DFT results

Formula & Space group & Theory & Heat of formation [eV per atom] \\
\hline
ZrAlLaO5 & C2, no. 5 & r2SCAN meta-GGA & -3.59 \\
Rh15La5B4 & P4/mmm, no. 123 & r2SCAN meta-GGA & -0.67 \\
InScEr & P6_3/mmc, no. 194 & r2SCAN meta-GGA & -0.48 \\
OsPbBa2O6 & P-1, no. 2 & r2SCAN meta-GGA & -2.01 \\